r²SCAN gives Mg4Hf3ZrCu3AgIn4 (R3m) a unit cell volume (hexagonal axes, Z = 3) of 915.9 Å³.

Stillinger-Weber (force field) predicts that CdHgZn4Se6 (P3m1, no. 156) has a unit cell volume (12 atoms) of 292.4 Å³ and a volume per atom of 24.37 Å³.

GGA-PBEsol gives double perovskite Ba2YNbO6 a unit cell volume of 596.0 Å³ and a number of atoms in the cell of 40.

MACE-MPA-0 (machine-learned potential) predicts that AlInBi4Se8 (P2/m, no. 10) has a cell volume of 392.8 Å³ and a number of formula units Z of 1.